| Crystal | Symmetry | Theory | Calculated single-spin-channel band gap [eV] |
|---|---|---|---|
| Cu3FeSe4 | P-43m | HSE06 | 1.76 |
| Sr2MnAlSe5 | Cmc21 | HSE06 | 2.66 |